Calculated properties

With PBE+U, we obtain for LiMnTaO4 (P4322) a cell volume V (28 atoms) of 338.2 Å³.